DFT results

With r2SCAN, we obtain for trigonal Zr6C2N (space group P-31m) an electrons per atom (filled shells, Zr 4d) of 2.8, a band centre from the Fermi level (filled shells, Zr 4d) of -2.05 eV, an electrons per atom (filled shells, C 2p) of 3.3, a band centre from the Fermi level (filled shells, C 2p) of -3.26 eV, an electrons per atom (filled shells, N 2p) of 4.1 and a band centre from the Fermi level (filled shells, N 2p) of -4.77 eV. Calculations on cubic NH4At(110) surface (space group P-43m) (15.4 Å slab) with r2SCAN yield a surface electron affinity of 2.28 eV.